First-principles data

Formula; Space group; Functional; Result
Mo5V4Zr; No. 123; r2SCAN; "shear modulus 42.0 GPa; E 118 GPa; Poisson's ratio σ 0.41; ρ 8.51 g/cm³; incompressibility K 210 GPa; A^U 2.4"
Ni4La3Si4; No. 71; r2SCAN; "shear modulus 42 GPa; E 111 GPa"